DFT results

Compound, Symmetry, System, Functional, Remark, Result
RuWMoO8, No. 8, (100) in-plane biaxial strain of +0.75%, DFT-r2SCAN, -, D(E) averaged from about 0.4 eV below to about 0.4 eV above E_F 0.212 states/eV per atom
LaNi2Si3, No. 139, -, DFT-r2SCAN, -, CIELAB lightness L* 72; CIELAB a* 0.00; CIELAB b* 0.00; C* (CIELAB color) 1
MgIn2, No. 63, -, DFT-r2SCAN, -, CIELAB lightness L* 96; CIELAB a* 0.00; CIELAB b* 0.00; C* (CIELAB color) 0.00
La2Ni3Si5, No. 72, -, DFT-r2SCAN, -, electric field gradient V_zz at La 4.53 ×10²¹ V/m²; asymmetry parameter η of the La EFG tensor 0.54; absolute value of the nuclear quadrupole coupling constant of lanthanum 22.5 MHz; maximum lanthanum nuclear quadrupole resonance (NQR) frequency 4.68 MHz
BaMg2Ag4Al, No. 166, -, DFT-r2SCAN, -, "Drude plasma frequency 5.04 eV; root-mean-square Fermi velocity 6.23 ×10⁵ m/s; bulk resistivity × electron mean free path 13.9 ×10⁻¹⁶ Ω m²; ω_p,min 3.69 eV; ħω_p (max) 5.59 eV; resistivity–mean free path product along the best axis 11.8 ×10⁻¹⁶ Ω m²"
Ba4TeSeI2, No. 10, -, r2SCAN+rVV10, -, one-dimensional rms displacement of Ba atoms at 298 K 0.121 Å; one-dimensional rms displacement of Te atoms at 298 K 0.116 Å; one-dimensional rms displacement of Se atoms at 298 K 0.120 Å; one-dimensional rms displacement of I atoms at 298 K 0.128 Å
RbLaPo2, No. 166, -, r2SCAN+rVV10, -, ab-plane hole mass 0.50 m_0; hole effective mass along [001] 2.3 m_0
CuAu(101) on ZrO2-ended BaZrO3(001) (cubic perovskite structure), -, -, r2SCAN+rVV10, this method failed a lab check: a work of adhesion's change between two substrates, ideal work of separation (W_sep) 1.13 J/m2; W_ad (capped at 2γ_metal) 1.13 J/m2; θ_c 101 deg